Simulation summary

crystal & symmetry & functional & result \\
\hline
cesium actinium uranium telluride Cs$_3$AcU$_2$Te$_6$ & C2/m & r²SCAN+rVV10 shifted to the HSE06 gap & refractive index at 589 nm (along a) 2.21; refractive index at 589 nm (along b) 2.22; refractive index at 589 nm (perpendicular to the ab plane) 2.32 \\
cerium hafnium selenide Ce$_2$HfSe$_5$ & Pnma & r²SCAN shifted to the HSE06 gap & refractive index at 589 nm (along a) 3.23; refractive index at 589 nm (along b) 3.30; refractive index at 589 nm (along c) 3.25 \\
potassium cerium yttrium sulfide K$_4$CeY$_3$S$_8$ & R$\bar{3}$m & r²SCAN+rVV10 shifted to the HSE06 gap & refractive index at 589 nm (across c) 2.08; refractive index at 589 nm (along c) 1.99 \\
C$_3$H$_6$N$_{10}$O$_2$ & Pc & r²SCAN+rVV10 shifted to the HSE06 gap & refractive index at 589 nm (at 21° from a) 1.49; refractive index at 589 nm (along b) 1.99; refractive index at 589 nm (at 17° from c) 2.20 \\
K2NaScO3 & Cmme & r²SCAN shifted to the HSE06 gap & refractive index at 589 nm (along a) 1.69; refractive index at 589 nm (along b) 1.73; refractive index at 589 nm (along c) 1.68 \\
defect chalcopyrite cadmium indium telluride & - & r²SCAN shifted to the HSE06 gap with spin–orbit coupling & refractive index at 589 nm (across c) 3.41; refractive index at 589 nm (along c) 3.42 \\
BaPS$_4$Tl & P2$_1$/m & r²SCAN+rVV10 shifted to the HSE06 gap & refractive index at 589 nm (nearly perpendicular to the bc plane) 2.35; refractive index at 589 nm (along b) 2.40; refractive index at 589 nm (at 8° from c) 2.41 \\
AgO$_8$PtS$_2$ & C2/m & r²SCAN shifted to the HSE06 gap & refractive index at 589 nm (along b) 2.04; refractive index at 589 nm (at 43° from a) 2.04; refractive index at 589 nm (at 46° from c) 2.22 \\